| formula | symmetry | functional | result |
|---|---|---|---|
| Hf7TiO16 | P-1 | r²SCAN | one-dimensional rms displacement of Hf atoms at 0 K 0.026 Å; one-dimensional rms displacement of Ti atoms at 0 K 0.038 Å; one-dimensional rms displacement of O atoms at 0 K 0.052 Å |
| HfInMnS3 | No. 63 | r²SCAN | one-dimensional rms displacement of Mn atoms at 0 K 0.052 Å; one-dimensional rms displacement of In atoms at 0 K 0.057 Å; one-dimensional rms displacement of Hf atoms at 0 K 0.035 Å; one-dimensional rms displacement of S atoms at 0 K 0.051 Å |
| Te2Se | R3m | r2SCAN+rVV10 | one-dimensional rms displacement of Te atoms at 0 K 0.043 Å; one-dimensional rms displacement of Se atoms at 0 K 0.050 Å |
| K3Ca2RuO6 | C2/m | r²SCAN | one-dimensional rms displacement of K atoms at 0 K 0.056 Å; one-dimensional rms displacement of Ca atoms at 0 K 0.045 Å; one-dimensional rms displacement of Ru atoms at 0 K 0.031 Å; one-dimensional rms displacement of O atoms at 0 K 0.056 Å |
| AlReGe | No. 107 | r²SCAN | one-dimensional rms displacement of Re atoms at 0 K 0.025 Å; one-dimensional rms displacement of Al atoms at 0 K 0.046 Å; one-dimensional rms displacement of Ge atoms at 0 K 0.035 Å |
| V3ZnO7 | No. 2 | r2SCAN+U | one-dimensional rms displacement of Zn atoms at 0 K 0.044 Å; one-dimensional rms displacement of V atoms at 0 K 0.044 Å; one-dimensional rms displacement of O atoms at 0 K 0.054 Å |
| orthorhombic diarsenic pentoxide | - | r²SCAN | one-dimensional rms displacement of As atoms at 0 K 0.033 Å; one-dimensional rms displacement of O atoms at 0 K 0.056 Å |
| ReNa2O3 | No. 193 | r²SCAN | one-dimensional rms displacement of Na atoms at 0 K 0.064 Å; one-dimensional rms displacement of Re atoms at 0 K 0.029 Å; one-dimensional rms displacement of O atoms at 0 K 0.060 Å |
| CaLa2B10O19 | C2 | r²SCAN | one-dimensional rms displacement of Ca atoms at 0 K 0.047 Å; one-dimensional rms displacement of La atoms at 0 K 0.032 Å; one-dimensional rms displacement of B atoms at 0 K 0.051 Å; one-dimensional rms displacement of O atoms at 0 K 0.054 Å |
| Nb3B4 | No. 71 | r²SCAN | one-dimensional rms displacement of Nb atoms at 0 K 0.029 Å; one-dimensional rms displacement of B atoms at 0 K 0.053 Å |
| CdMgSi2P4 | No. 82 | r²SCAN | one-dimensional rms displacement of Mg atoms at 0 K 0.060 Å; one-dimensional rms displacement of Cd atoms at 0 K 0.044 Å; one-dimensional rms displacement of Si atoms at 0 K 0.048 Å; one-dimensional rms displacement of P atoms at 0 K 0.049 Å |
| CoCaP4O12 | No. 15 | r2SCAN+U | one-dimensional rms displacement of Ca atoms at 0 K 0.048 Å; one-dimensional rms displacement of Co atoms at 0 K 0.042 Å; one-dimensional rms displacement of P atoms at 0 K 0.042 Å; one-dimensional rms displacement of O atoms at 0 K 0.062 Å |
| Ba5B4O10F2 | C2/c | r²SCAN | one-dimensional rms displacement of Ba atoms at 0 K 0.039 Å; one-dimensional rms displacement of B atoms at 0 K 0.056 Å; one-dimensional rms displacement of O atoms at 0 K 0.067 Å; one-dimensional rms displacement of F atoms at 0 K 0.070 Å |
| AlInN2 | No. 26 | r²SCAN | one-dimensional rms displacement of In atoms at 0 K 0.033 Å; one-dimensional rms displacement of Al atoms at 0 K 0.043 Å; one-dimensional rms displacement of N atoms at 0 K 0.050 Å |
| SrNi2V2O8 | R-3 | r2SCAN+U | one-dimensional rms displacement of Sr atoms at 0 K 0.052 Å; one-dimensional rms displacement of Ni atoms at 0 K 0.040 Å; one-dimensional rms displacement of V atoms at 0 K 0.038 Å; one-dimensional rms displacement of O atoms at 0 K 0.060 Å |
| VGe2 (vanadium digermanide) | No. 180 | r²SCAN | one-dimensional rms displacement of V atoms at 0 K 0.039 Å; one-dimensional rms displacement of Ge atoms at 0 K 0.038 Å |